## InAl4NSb4 (R3m)
PET-OMat-S (machine-learned potential) results
atomic volume: 27.1 A^3/atom

## GaTeSiAs, sheet, two layers, turned 180°, Te over As
r²SCAN+D3(BJ) results
remark: doubtful
IP: 5.66 eV

## SrYNO (P4/mmm, no. 123)
TM results
atomic volume: 15.9 A^3/atom

## C2/c Nb2O5(100) on R-3 CaPdF6(01-12)
r²SCAN+rVV10 with HSE06 band edges results
VBO (Nb<sub>2</sub>O<sub>5</sub> relative to CaPdF<sub>6</sub>): 1.63 eV
CBO (Nb<sub>2</sub>O<sub>5</sub> relative to CaPdF<sub>6</sub>): 1.30 eV

## CsScVI<sub>6</sub> (P312, no. 149)
r²SCAN+U+rVV10 results
on-site magnetic moment m_V: 2.69 μB

## Ca<sub>4</sub>AsSbO (I4mm, no. 107), (100) plane strained biaxially by -0.8%
r2SCAN results
E<sub>strain</sub>: 1.161 meV per atom
average in-plane stress (tensile positive): -0.976 GPa

## C<sub>14</sub>H<sub>8</sub>Se<sub>2</sub> (P2<sub>1</sub>/c, no. 14)
r²SCAN+rVV10 results
compression modulus: 11 GPa

## PbSnBr<sub>4</sub> (P2/m, no. 10)
r²SCAN+rVV10 results
atomic volume: 34.4 A^3/atom

## Sc<sub>3</sub>Y<sub>2</sub>Ga<sub>2</sub>N<sub>7</sub> (R3m, no. 160), (0001) plane strained biaxially by -1.2%
r2SCAN results
reciprocal of the direction-averaged inverse hole effective mass: 0.669 m_0
E<sub>strain</sub>: 5.136 meV per atom
average in-plane stress (tensile positive): -5.707 GPa

## TiNbTe<sub>4</sub> (P2/m, no. 10)
r²SCAN+rVV10 results
bare intraband plasma frequency ħω_p: 3.31 eV
unscreened plasma energy (minimum over polarisation directions): 1.72 eV
lowest plasmon frequency: 17.95 eV
percentage of solar radiation absorbed by an opaque slab: 56 %
visible light transmission (VLT) through a 10 nm film: 46 %
spectral width of the hyperbolic regime: 0.00 eV

## Y<sub>6</sub>WO<sub>12</sub> (R-3, no. 148), at a pressure of 4 GPa
r2SCAN results
median optical excitation energy: 9.211 eV

## double perovskite strontium yttrium tantalate
LDA results
electronic contribution to the dielectric constant: 4.44

## fcc platinum, Pt-vacancy-assisted migration of Pt-site Re
r2SCAN results
migration barrier in all three dimensions: 2.88 eV
highest transition-state energy among solute hops: 2.88 eV
E<sub>a</sub> for diffusion: 3.33 eV
vacancy formation energy E<sub>f</sub>: 0.58 eV
solute-vacancy binding energy (positive when binding is favorable): 0.13 eV

## ScGa<sub>3</sub>Al<sub>3</sub>N<sub>7</sub> (Cm, no. 8), neutral Al monovacancy (VAl) (site 3 of 3), 42 atoms/cell
DD-RSH-CAM results
remark: doubtful
calculated maximum gap around the Fermi energy: 1.447 eV

## Gd<sub>3</sub>Si<sub>5</sub>/Si(110)
r2SCAN results
γ<sub>int</sub>: 0.97 J m-2

## Zr<sub>2</sub>Ti<sub>4</sub>Ga<sub>3</sub>N<sub>3</sub> (C2/c, no. 15)
r2SCAN results
number of electrons in occupied 4p states per Ga atom: 2.4
centroid of the occupied Ga 4p PDOS (E<sub>F</sub> = 0): -3.31 eV
number of electrons in occupied 2p states per N atom: 4.1
centroid of the occupied N 2p PDOS (E<sub>F</sub> = 0): -5.53 eV